Simulation summary

According to HSE, an O vacancy in monoclinic Ba2Bi2O5 [P2_1/c] (4e site (0.31, 0.73, 0.96)) (remark: further charges may be stable) has a (2+/0) level relative to the valence band maximum of 2.02 eV and a (2+/0) level's depth below the conduction band minimum of 0.99 eV. According to HSE, a H interstitial in orthorhombic BaNb2O4 [Pbcm] has a (0/1-) level relative to the valence band maximum of 0.04 eV and a (0/1-) level's depth below the conduction band minimum of 1.42 eV. At the HSE level, an oxygen–titanium divacancy (V_O–V_Ti) in rutile (TiO2) (remark: sensitive to the host's soft mode; the host may rearrange around v_O–v_Ti(+1)) shows a (1+/2-) level relative to the valence band maximum of 1.10 eV and a (1+/2-) level's depth below the conduction band minimum of 2.28 eV. At the r²SCAN level, the Si–vacancy complex (Si_As–V_Ga) in zincblende GaAs (remark: Si_As–v_Ga can rearrange into a lower defect) shows a (2-/3-) level relative to the valence band maximum of 0.89 eV.